Computed values

Within r2SCAN meta-GGA, CoNi2Pt6 [Fmmm] is found to have a conventional cell volume of 501.8 Å³, a number of atoms in the cell of 36 and a volume per atom of 13.94 Å³.

Within SevenNet-l3i5 (machine-learned potential), ScSb₂Se₄Br [C2/m, no. 12] is found to have a conventional cell volume (16 atoms) of 454.2 Å³.